Calculations on Zr21Si6C6N22 (P-3m1) with GGA-PBEsol yield an atomic volume of 11 A^3/atom.
Calculations on Pd5Pt (P-62m) with r2SCAN+SOC yield an atomic volume of 15 A^3/atom.
With r2SCAN meta-GGA, we obtain for SnZr3O (#63) an atomic volume of 18 A^3/atom.
Calculations on NbCsCl3 (#194) with GGA-PBEsol yield an atomic volume of 27 A^3/atom.